DFT results

Q: What does PBEsol give for Al2GaAs3 [I-4m2]?
A: The volume of the unit cell (12 atoms) is 275.9 Å³.

Task: estimate the r2SCAN result for Zr5Tl4C4 [P-3m1].
Answer: volume of the unit cell (13 atoms) 241.5 Å³ and volume per atom 18.58 Å³

Q: What does PBEsol give for VWSi4 [P4/mmm]?
A: The volume of the unit cell is 77.62 Å³, the number of atoms in the cell is 6 and the volume per atom is 12.94 Å³.

Q: What does PBE+D3(BJ) give for CdI2-type SnSe2?
A: The volume of the unit cell (3 atoms) is 76.76 Å³.

Task: estimate the r2SCAN result for BaTa3GaN [Cmcm].
Answer: volume of the unit cell (96 atoms) 2045 Å³

Q: What does r2SCAN give for Pt2Ag3 [I4/mmm]?
A: The volume of the unit cell is 163.2 Å³, the number of atoms in the cell is 10 and the volume per atom is 16.32 Å³.

Q: What does HSE06 give for ZnCdHg4Se2Te4 [C2]?
A: The volume of the unit cell is 759.3 Å³ and the number of atoms in the cell is 24.

Q: What does r2SCAN give for In3TiSn2O6 [C2/c]?
A: The volume of the unit cell (Z = 4) is 728.2 Å³.

Q: What does r2SCAN give for Ca2CuZn3Ge4 [P-4m2]?
A: The volume of the unit cell is 186.4 Å³ and the number of formula units Z is 1.

Q: What does r2SCAN+D3(BJ) give for ScSbSeTe2 [P21/m]?
A: The volume of the unit cell (Z = 2) is 301.5 Å³.

Task: estimate the PBEsol result for L21 Ni2ZrAl.
Answer: volume of the unit cell 222.1 Å³ and number of atoms in the cell 16

Q: What does r2SCAN+D3(BJ) give for ZrPtSe2Te2 [Cm]?
A: The volume of the unit cell is 311.7 Å³ and the number of formula units Z is 2.